Calculated properties

formula & space group & case & functional & result \\
\hline
Ru$_{2}$Rh$_{3}$Pt$_{4}$ (100) & C2/m & film 21.8 angstroms in thickness & r2SCAN & WF 5.03 eV \\
LiSc$_{3}$Pa$_{3}$S$_{8}$ & R$\bar{3}$m & - & r2SCAN & DOS(E$_{F}$) (with SOC) 0.26 per eV per atom \\
kilchoanite (Ca$_{3}$Si$_{2}$O$_{7}$) & - & - & r2SCAN & strongest infrared line wavenumber 826 cm^-1; intensity of the strongest IR band 630 km/mol; total IR intensity 7589 km/mol; maximum polar LO phonon wavenumber 1075 cm^-1 \\
SrLa4P5 & Immm & - & r2SCAN+rVV10 & shear modulus 33.8 GPa; E-modulus 87.4 GPa; lateral contraction ratio ν 0.29; calculated density 4.74 g/cm3; bulk modulus of elasticity 69.8 GPa; universal anisotropy 0.87 \\